Calculated properties

At the HISS level, the (010) surface of MgBeSe2 (space group Cm) (9.6 Å film) shows a VBM depth below vacuum of 6.9 eV. According to hybrid DFT (HSE06), a neutral Sn antisite on the Ga site in Nb-Ga-Sn compound Nb5GaSn2 (space group No. 15) (32-atom supercell) has an average DOS within approximately ±0.4 eV of the Fermi level of 0.466 states/eV per atom. At the DFT (r2SCAN) level, Y2O2Se (space group I4/mmm) shows a mass density of 5.44 g/cm3, a ΔE vs. competing phases of 45 meV/atom and an energy of cohesion of 6.67 eV atom⁻¹. According to r²SCAN+rVV10 shifted to the HSE06 gap, LiCrP2Se6 (space group No. 5) has a computed absorption threshold measured from the band-gap energy of 0.22 eV, a direct absorption edge (α = 10 μm⁻¹) of 2.56 eV, an α at 589 nm (direct transitions only) of 0.00 per μm and a limiting efficiency of a 0.5-micrometre-thick solar cell based on the direct absorption spectrum of 14.5 %. At the DFT (r2SCAN) level, Rb2PbO3 (space group Cmc21) shows a n (E ∥ a) of 1.759, a n (E ∥ b) of 1.815 and an index of refraction for c-polarized light of 1.989. According to DFT (r2SCAN), the Pd-In-Al compound Pd12In3Al (space group No. 123) has a shear modulus G of 40.9 GPa, a Young's modulus of 113 GPa, a negative ratio of transverse to axial strain of 0.39, a mass density of 11 g/cm3, a modulus of hydrostatic compression of 165 GPa and a universal anisotropy index A^U of 3.0. At the DFT (r2SCAN) level, the La-Ni-Ag compound La2NiAg2 (space group No. 12) shows an imaginary dielectric function ε2 (interband only) at 0.5 eV of 78, an imaginary dielectric function ε2 (interband only) at 0.75 eV of 50, an imaginary dielectric function ε2 (interband only) at 1 eV of 37, an imaginary dielectric function ε2 (interband only) at 1.25 eV of 26, an imaginary dielectric function ε2 (interband only) at 1.5 eV of 21 and an imaginary dielectric function ε2 (interband only) at 2 eV of 16. According to MS-PBEl, the Pt-Cu-Al compound Pt2CuAl2 (space group No. 156) has an average DOS within approximately ±0.2 eV of the Fermi level of 0.453 states/eV per atom. At the DFT (r2SCAN) level, Ta4CuC (space group Pm) shows a volume per atom of 15 Å³ per atom. At the r²SCAN+rVV10 level, the scandium zirconium nitride ScZrN2 (space group No. 123) shows an average DOS within approximately ±0.4 eV of the Fermi level of 0.219 states/eV per atom. At the DFT (r2SCAN) level, the Ag-Zn-Ga compound AgZnGa5 (space group No. 15) shows a number of electrons in occupied 4d states per Ag atom of 9.6, a centroid of the occupied Ag 4d PDOS (EF = 0) of -5.85 eV, a number of electrons in occupied 3d states per Zn atom of 9.9, a centroid of the occupied Zn 3d PDOS (EF = 0) of -7.75 eV, a number of electrons in occupied 4s states per Ga atom of 1.3 and a centroid of the occupied Ga 4s PDOS (EF = 0) of -5.69 eV. At the rVV10 level, POF (space group No. 4) (+3.6% [001] uniaxial strain, lateral dimensions fixed) (remark: doubtful) shows a mh* (harmonic average over directions) of 1.249 m₀. At the DFT-PBEsol level, the (110) surface plane of Nb-Rh-Al compound NbRh2Al (space group No. 123) (film thickness 6.1 Å) shows an average DOS within approximately ±0.2 eV of the Fermi level of 0.664 states/eV per atom. According to hybrid DFT (HSE06), a missing O atom in a-Al40O60 (site-averaged, electron reservoir at the VBM and atomic reservoir of O2 molecules) (remark: this method failed its lab check; a learned potential made the glass) has a ΔHf of the defect, charge state +2 of -1.95 eV, a ΔHf of the defect, charge state +1 of 2.52 eV, a ΔHf of the defect, charge state 0 of 5.91 eV, a ΔHf of the defect, charge state -1 of 11.62 eV and a ΔHf of the defect, charge state -2 of 16.66 eV. According to DFT (r2SCAN), a (110)-oriented Sr2NbO3N surface (space group No. 63) (a half layer of O termination above O, from the bulk band edges) has a VBM depth below vacuum of 4.2 eV. At the hybrid DFT (HSE06) level, zinc blende SiGe (external pressure of 1.5 GPa) shows a computed band gap Eg of 1.1 eV. In the lab, Si0.5Ge0.5 (alloy, amorphous) shows an optical gap of 1.45 eV (film, hydrogenated a-Si,Ge:H, about 50 at.% Ge, glow discharge, Tauc plot).